First-principles data

compound  symmetry  method  remark  result
MgSSb  Pmn21  DFT-PBEsol  -  cell volume V 135.3 Å³; number of atoms in the cell 6
wurtzite magnesium monosulfide  -  PBE+D3(BJ)  -  cell volume V 90.91 Å³; number of formula units Z 2
ScSbSe  P4/nmm  DFT-r2SCAN  -  unit-cell volume (6 atoms) 138.8 Å³
Al5GaSn intermetallic  P4/mmm  DFT-PBEsol  -  cell volume (7 atoms) 132.8 Å³
rubidium zirconium fluoride (Rb5Zr4F21)  P21  r²SCAN+rVV10  -  conventional cell volume (60 atoms) 968.4 Å³
Nb4Ni3Zn5 intermetallic  P63/mmc  DFT-PBE  -  volume of the conventional unit cell 344.2 Å³; number of atoms in the cell 24
Cu2ZnHfSe4  I-42m  DFT-PBEsol  -  unit cell volume (Z = 2) 359.5 Å³; volume per atom 22.47 Å³
InB5P6  Amm2  GFN1-xTB (tight binding)  -  cell volume (Z = 2) 421.9 Å³
NaDyPt4 intermetallic  F-43m  DFT-PBE  -  unit cell volume 442.8 Å³; number of atoms in the cell 24
tetragonal scheelite bismuth orthovanadate  -  DFT-PBEsol  -  volume of the conventional unit cell 302.3 Å³; number of atoms in the cell 24
lithium barium tin selenide (Li2BaSnSe4)  I-42m  r²SCAN+rVV10  -  unit cell volume 428.3 Å³; number of atoms in the cell 16; volume per atom 26.77 Å³
Ti2Fe intermetallic  I4/mmm  MACE-MPA-0 (machine-learned potential)  -  volume of the unit cell 85.72 Å³; number of formula units Z 2
La4MnO13Si3  P63  r²SCAN+U  -  unit cell volume 561.1 Å³; number of formula units Z 2
potassium silver phosphide (K3Ag3P2)  R-3m  MACE-MPA-0 (machine-learned potential)  -  volume of the conventional unit cell (hexagonal axes, Z = 3) 654.9 Å³; volume per atom 27.29 Å³
Al2CHf4N  P-3m1  PET-MAD-S 1.6 (machine-learned potential)  -  unit cell volume (Z = 1) 128.1 Å³
copper scandium gallium oxide (Cu2ScGaO4)  P312  DFT-PBE  -  unit-cell volume (Z = 3) 293.1 Å³
MnCo5Ni4 intermetallic  Pmmm  DFT-HSE06  doubtful  volume of the unit cell 120.0 Å³; number of atoms in the cell 10
B20 manganese silicide  -  DFT-PBE  -  unit cell volume (Z = 4) 92.17 Å³
MgPb4SSe4  Immm  DFT-PBEsol  -  unit-cell volume (Z = 2) 529.0 Å³; volume per atom 26.45 Å³
orthorhombic silicon(IV) selenide  -  rev-vdW-DF2  -  unit cell volume (Z = 4) 332.0 Å³
SrLaCuIn intermetallic  F-43m  vdW-DF  -  cell volume (16 atoms) 489.6 Å³
calcium zirconium titanium oxide (Ca2ZrTiO6)  P21/m  DFT-r2SCAN  -  unit cell volume 240.8 Å³; number of atoms in the cell 20; volume per atom 12.04 Å³
lithium magnesium oxide (Li2MgO2)  P-3m1  DFT-r2SCAN  -  unit cell volume (5 atoms) 42.05 Å³; volume per atom 8.410 Å³
C3Ge7Si6  R3m  DFT-PBEsol  -  cell volume V (hexagonal axes, Z = 3) 829.5 Å³; volume per atom 17.28 Å³